monoclinic HgI3 [C2] by r2SCAN shifted to the HSE06 gap with spin–orbit coupling → long-wavelength limit of the optical refractive index n∞ 2.52, optical dielectric constant 6.36, refractive index at a wavelength of 589 nm 3.02, birefringence in the long-wavelength limit 0.825, birefringence (λ = 589 nm) 1.470, direct absorption edge (α = 1 μm⁻¹) 2.25 eV
monoclinic NaZnCl3 [C2/c] by r2SCAN+rVV10 shifted to the HSE06 gap → long-wavelength limit of the optical refractive index n∞ 1.65, optical dielectric constant 2.71, refractive index at a wavelength of 589 nm 1.67, birefringence in the long-wavelength limit 0.011, birefringence (λ = 589 nm) 0.012, Vd 45